Computed values

r2SCAN+rVV10 gives K2(O2)Cl2 (P-3m1) a theoretical direct band gap of 2.51 eV.
DFT-HSE06 gives KGd(BH₄)₄ (P2₁/c) a theoretical direct band gap of 5.84 eV.